Task: estimate the r2SCAN meta-GGA result for Sr2PtZn6 (P-3m1).
Answer: quadrupole coupling size (Zn) 11.7 MHz and highest NQR line (Zn) 3.29 MHz

Q: What does r2SCAN+rVV10 give for SnKRbCl4 (I4mm)?
A: The quadrupole coupling size (K) is 2.02 MHz, the highest NQR line (K) is 1.01 MHz, the field gradient Vzz (Sn) is -1.51 ×10²¹ V/m² and the field gradient's asymmetry (Sn) is 0.00.